Task: estimate the r²SCAN result for KNi₂Ge₂ (space group I4/mmm, No. 139).
Answer: unit cell volume (Z = 2) 202.4 Å³

Q: What does r²SCAN+D4 give for SbTeI (space group C2/m, No. 12)?
A: The unit cell volume (Z = 4) is 435.2 Å³.

Task: estimate the rVV10 result for PbNiHfO₄ (space group I4mm, No. 107).
Answer: unit cell volume 183.5 Å³ and number of atoms in the cell 14

Q: What does r²SCAN+SOC give for BaCaAg2Zn2 (space group P-3m1)?
A: The unit cell volume is 152.8 Å³ and the number of formula units Z is 1.

Q: What does rMS-RPBEl give for ZrNiSi (space group I4/mmm, No. 139)?
A: The unit cell volume (12 atoms) is 181.3 Å³.

Q: What does PBEsol give for AgAu₈In₃ (space group R3m, No. 160)?
A: The unit cell volume (hexagonal axes) is 699.2 Å³ and the number of atoms in the cell is 36.

Task: estimate the PBE result for TaC (space group F-43m).
Answer: unit cell volume (Z = 4) 111.6 Å³

Q: What does r²SCAN+rVV10 give for YBi₃O₄Se₂ (space group Amm2, No. 38)?
A: The unit cell volume (20 atoms) is 361.0 Å³.